Computed values

Task: estimate the HSEsol+SOC result for MgCuAl (space group P-62m).
Answer: unit cell volume (Z = 3) 145.4 Å³

Q: What does MACE-MPA-0 (machine-learned potential) give for BiSn5Na2 (space group I4/mmm, tetragonal)?
A: The unit cell volume is 435.1 Å³ and the number of formula units Z is 2.

Task: estimate the DFT (r2SCAN) result for CaGeN2 (space group I-42d).
Answer: unit cell volume 211.7 Å³ and number of formula units Z 4

Task: estimate the WC result for L1₁-ordered CuPt.
Answer: unit cell volume (hexagonal axes, 6 atoms) 81.36 Å³

Q: What does DFT (PBEsol) give for WHgN2 (space group P6_3/mmc, hexagonal)?
A: The unit cell volume (Z = 2) is 101.3 Å³ and the volume per atom is 12.67 Å³.

Task: estimate the DFT (r2SCAN) result for Ni3Pd (space group P4/nmm).
Answer: unit cell volume (8 atoms) 93.76 Å³

Q: What does PET-MAD-S 1.6 (machine-learned potential) give for Ir2Ti2SiGe (space group P-6m2, hexagonal)?
A: The unit cell volume is 88.77 Å³, the number of formula units Z is 1 and the volume per atom is 14.80 Å³.

Task: estimate the DFT (r2SCAN) result for Mg2CdHf3N6 (space group P31m).
Answer: unit cell volume (12 atoms) 153.8 Å³